Calculated properties

With DFT (PBEsol), we obtain for HgPbSSe (space group R3m, rhombohedral) a volume of the conventional unit cell (hexagonal axes, Z = 3) of 290.1 Å³.
With DFT (r2SCAN), we obtain for FeSr<sub>2</sub>P<sub>2</sub> (space group Ibam, orthorhombic) a volume of the conventional unit cell (20 atoms) of 491.6 Å³.
Calculations on Al<sub>2</sub>RhRu<sub>3</sub>Ti<sub>2</sub> (space group I-4m2, tetragonal) with DFT (r2SCAN) yield a volume of the conventional unit cell (Z = 2) of 221.1 Å³.
Calculations on Ga<sub>4</sub>NPAs<sub>2</sub> (space group I-42m, tetragonal) with r2SCAN+D3(BJ) yield a volume of the conventional unit cell of 295.9 Å³ and a number of atoms in the cell of 16.
With MACE-MPA-0 (machine-learned potential), we obtain for Zr<sub>2</sub>SSe<sub>3</sub> (space group C2, monoclinic) a volume of the conventional unit cell of 843.4 Å³, a number of formula units Z of 4 and a volume per atom of 35.14 Å³.
With r2SCAN+U, we obtain for LiNiScV2O8 (space group Cm) a volume of the conventional unit cell of 302.1 Å³ and a number of atoms in the cell of 26.
With hybrid DFT (HSE06), we obtain for Ti<sub>2</sub>TlRbO<sub>5</sub> (space group Cm, monoclinic) a volume of the conventional unit cell (Z = 2) of 300.4 Å³ and a volume per atom of 16.69 Å³.
With PBEsol+D3(BJ), we obtain for AgCuAl2Se4 (space group I-42m) a volume of the conventional unit cell of 352.4 Å³ and a number of formula units Z of 2.
With r2SCAN+rVV10, we obtain for Mn<sub>2</sub>NbTi (space group P4/mmm, tetragonal) a volume of the conventional unit cell (Z = 1) of 54.42 Å³ and a volume per atom of 13.61 Å³.
With SCAN, we obtain for Hf3Ge2 (space group P4/mbm) a volume of the conventional unit cell of 182.7 Å³ and a number of atoms in the cell of 10.
With DFT (PBEsol), we obtain for PbAg<sub>2</sub>S<sub>3</sub> (space group Cmc2<sub>1</sub>, orthorhombic) a volume of the conventional unit cell of 588.7 Å³ and a number of atoms in the cell of 24.
With DFT (PBEsol), we obtain for AuCs<sub>2</sub>PI<sub>6</sub> (space group P4/mmm, tetragonal) a volume of the conventional unit cell (10 atoms) of 365.4 Å³ and a volume per atom of 36.54 Å³.
Calculations on ZrRhIr2Au2 (space group C2/m) with DFT (r2SCAN) yield a volume of the conventional unit cell of 772.8 Å³, a number of atoms in the cell of 48 and a volume per atom of 16.10 Å³.
Calculations on NbVO<sub>4</sub> (space group Imm2, orthorhombic) with DFT (PBEsol) yield a volume of the conventional unit cell of 211.1 Å³ and a number of formula units Z of 2.
With DFT-LDA, we obtain for SbBP2 (space group P-4m2) a volume of the conventional unit cell of 69.24 Å³, a number of formula units Z of 1 and a volume per atom of 17.31 Å³.
With DFT (PBE), we obtain for B20 ruthenium monosilicide a volume of the conventional unit cell (8 atoms) of 106.1 Å³.